Computed values

[DFT-HSE06] trigonal Bi1 Cd1 Cl6 K1 (space group P312): conventional cell volume = 291.9 Å³, number of atoms in the cell = 9, volume per atom = 32.43 Å³
[PET-OMAD-S (machine-learned potential)] Cd4Sb2S (space group I4/mmm): conventional cell volume = 376.8 Å³, number of atoms in the cell = 14, volume per atom = 26.91 Å³
[DFT-PBEsol] monoclinic Ag1 H2 Na1 O2 (space group Pm): conventional cell volume (Z = 1) = 62.76 Å³, volume per atom = 10.46 Å³
[HSEsol] tetragonal As2 Ba1 Na2 (space group I4/mmm): conventional cell volume (10 atoms) = 263.3 Å³, volume per atom = 26.33 Å³
[DFT-r2SCAN] monoclinic Ba1 Bi1 Cu1 F7 (space group P2_1/c): conventional cell volume = 570.0 Å³, number of atoms in the cell = 40
[DFT-r2SCAN] triclinic La1 Na1 Pb2 Se5 Sn1 (space group P1): conventional cell volume = 288.8 Å³, number of atoms in the cell = 10, volume per atom = 28.88 Å³
[DFT-r2SCAN] rhombohedral Bi1 In6 (space group R-3): conventional cell volume (hexagonal axes) = 584.2 Å³, number of atoms in the cell = 21, volume per atom = 27.82 Å³
[r2SCAN+rVV10] orthorhombic Au1 Ba1 Sb2 (space group Cmcm): conventional cell volume = 476.0 Å³, number of atoms in the cell = 16